4H-Ge, In$_\text{Ge}$, crystallographic site 4f, x/a = 1/3, y/b = 2/3, z/c = 0.16; HSE; transition level above valence band (0/-1) 0.02 eV; transition level below conduction band (0/-1) 0.55 eV [expt.: Ge (diamond, Fd-3m): defect level above the valence band = 0.0112 eV (for In, acceptor, substitutional), defect level above the valence band = 0.011 eV (for In, acceptor)]
Cs3 F6 Ti1 [Immm, No. 71]; r2SCAN+U; electron density of states mass 4.4 m_e; effective density of conduction states at 300 K 2.4e+20 per cm³; distance to the next conduction band of its spin 0.01 eV; distance to the conduction bottom of the other spin 0.57 eV; hole density of states mass 15 m_e; effective density of valence states at 300 K 1.5e+21 per cm³
Cr1 Cs3 F6 [C2/m, No. 12]; r2SCAN+U; magnetisation 0.17 T
Al1 In3 S2 Si2 [C2, No. 5]; PET-MAD-S 1.6 (machine-learned potential); shear modulus (Hill average) 24.67 GPa; Young's modulus (Hill average) 64.78 GPa; highest zone-centre vibration of the computed cell 436.0 cm⁻¹; energy of mixing from Al2SiS and In2SiS in the I-42d structure -3.502 meV/atom; Poisson's ratio (Hill average) 0.313; longitudinal speed of sound in a polycrystal 4.765 km/s
Hf4 N1 [Pm-3m, No. 221]; r²SCAN; elongation of the equilibrium shape 1; flatness of the equilibrium shape 1; share of the equilibrium shape on its main form of face 53.6 %; mean surface energy of the equilibrium shape 1.93 J/m²; formation energy of a 5 nm particle -0.481 eV per atom; sphericity of the equilibrium shape 0.93
Cu3 Nb2 O12 Ti2 [C2/m, No. 12]; r2SCAN+U; field gradient Vzz (Ti) -1.25 ×10²¹ V/m²; field gradient's asymmetry (Ti) 0.89; quadrupole coupling size (Ti) 7.47 MHz; highest NQR line (Ti) 1.46 MHz; field gradient Vzz (Nb) -2.80 ×10²¹ V/m²; field gradient's asymmetry (Nb) 0.90
F9 Sn1 Tl3 V2 [P-3m1, No. 164]; r2SCAN+U; mean Bader basin volume (Tl) 27.4 Å³; mean Bader basin volume (Sn) 18.0 Å³; mean Bader basin volume (V) 10.0 Å³; mean Bader basin volume (F) 14.0 Å³
Mg8PtZn2 [C2/m]; r²SCAN; elastic constant (C46) 0.0 GPa
a-W$_{0.79}$Si$_{0.21}$; r²SCAN (remark: a learned potential made the glass; some cells are partly ordered); harmonic heat capacity (100 K) 0.103 J/(g K); harmonic heat capacity (150 K) 0.127 J/(g K); harmonic heat capacity (200 K) 0.140 J/(g K); harmonic heat capacity (250 K) 0.148 J/(g K); harmonic heat capacity (300 K) 0.153 J/(g K); harmonic heat capacity (400 K) 0.158 J/(g K)
In2Sn3S7 [P21/m]; the study of doping limits (r2SCAN, against HSE06's band edges); n-type doping limit below the conduction-band bottom 0.604 eV; p-type doping limit above the valence-band top 0.56 eV
4H-Ag; LDA; density of states within about 0.2 eV of the Fermi level 0.266 states/eV per atom; mean Fermi velocity 13.65 10⁵ m/s
Mo1 Rh7 [Fm-3m, No. 225]; r²SCAN; states at the Fermi level 1.01 per eV per atom
Pt2 S6 Ti1 [R-3, No. 148]; rev-vdW-DF2; volume 19 Å³/atom
Ca3 Ga4 O9 [Cmm2, No. 35]; r²SCAN; refractive indices for light polarised (along a) 1.811; refractive indices for light polarised (along b) 1.812; refractive indices for light polarised (along c) 1.808
Ca1 Ge1 Ir1 Si2 [I4mm, No. 107]; r²SCAN; nearest neighbours (Ir–Si) 2.36 Å; nearest neighbours (Ir–Ge) 2.43 Å; nearest neighbours (Ca–Ge) 3.11 Å
Co1 Rh2 Ta1 [P4/mmm, No. 123]; r²SCAN; colour CIELAB (L*) 82; colour CIELAB (a*) 0.00; colour CIELAB (b*) -1; colour CIELAB (C*) 1